DFT results

r2SCAN+U predicts that strontium cobalt oxide (Sr₂Co₂O₅) in C2, monoclinic has a unit cell volume (18 atoms) of 250.0 Å³. r²SCAN predicts that intermetallic LaPt₂CdIn in I4̄m2, tetragonal has a unit cell volume of 223.0 Å³ and a number of atoms in the cell of 10. PBE predicts that yttrium scandium indium nitride (Y₂ScInN₄) in I4̄m2, tetragonal has a unit cell volume of 217.5 Å³ and a number of formula units Z of 2. r2SCAN+rVV10 predicts that chromium molybdenum oxide (CrMo₃O₁₂) in Pm, monoclinic has a unit cell volume of 194.0 Å³ and a number of formula units Z of 1. r²SCAN predicts that Li₄BrCl₃ in Pm3̄m, cubic has a unit cell volume of 141.8 Å³ and a number of formula units Z of 1. PET-MAD-S 1.6 (machine-learned potential) predicts that NbMoAs2 in P21/m has a unit cell volume (8 atoms) of 137.3 Å³. PW91 gives beta′-AgZn a unit cell volume of 31.93 Å³ and a number of atoms in the cell of 2. PBEsol predicts that intermetallic VIr₃ in I4/mmm, tetragonal has a unit cell volume of 109.5 Å³ and a number of formula units Z of 2. PBE predicts that TiRuGe in P4/nmm has a unit cell volume (Z = 2) of 97.85 Å³. PBEsol gives GaAl₂In₂P₃S₃ in Pmm2, orthorhombic a unit cell volume of 251.2 Å³, a number of atoms in the cell of 11 and a volume per atom of 22.83 Å³. PBE gives ordered Sn₀.₅Ge₀.₅Te in Pm, monoclinic a unit cell volume of 124.7 Å³ and a number of atoms in the cell of 4. PET-OMAD-S (machine-learned potential) gives Cu2AgZn in Pm a unit cell volume (Z = 1) of 53.00 Å³. r²SCAN gives calcium magnesium silicide (Ca₂Mg₅Si₄) in Immm, orthorhombic a unit cell volume of 466.8 Å³, a number of atoms in the cell of 22 and a volume per atom of 21.22 Å³. PET-OMat-S (machine-learned potential) gives Nb₄TiCN₄ in C2/m, monoclinic a unit cell volume (20 atoms) of 217.9 Å³ and a volume per atom of 10.89 Å³. PET-MAD-S 1.6 (machine-learned potential) gives tantalum nitride (TaN) in P6̄2m, hexagonal a unit cell volume of 68.71 Å³, a number of formula units Z of 3 and a volume per atom of 11.45 Å³. RPBE+D3 predicts that Te in Pm3̄m, cubic has a unit cell volume of 31.77 Å³, a number of atoms in the cell of 1 and a volume per atom of 31.77 Å³. r2SCAN+SOC predicts that HfWGa in Imma has a unit cell volume (Z = 4) of 207.8 Å³. optB88-vdW predicts that ZrPdGa in P63/mmc has a unit cell volume of 103.1 Å³ and a number of atoms in the cell of 6. optB88-vdW gives Sn₂Ca₂SbP in P4mm, tetragonal a unit cell volume of 178.5 Å³ and a number of formula units Z of 1. SevenNet-l3i5 (machine-learned potential) gives BaPdGeSi2 in I4mm a unit cell volume of 211.6 Å³ and a number of atoms in the cell of 10. r2SCAN+rVV10 gives Cm2PoS2 in P-3m1 a unit cell volume of 141.8 Å³, a number of atoms in the cell of 5 and a volume per atom of 28.36 Å³. PET-OMat-S (machine-learned potential) gives intermetallic FeCoZn in P3m1, trigonal a unit cell volume (Z = 2) of 71.42 Å³. PBE gives Tm in P63/mmc a unit cell volume (2 atoms) of 68.48 Å³. PBEsol gives Ta₂La₄Na₂S₁₁O in P1, triclinic a unit cell volume (20 atoms) of 438.5 Å³ and a volume per atom of 21.92 Å³.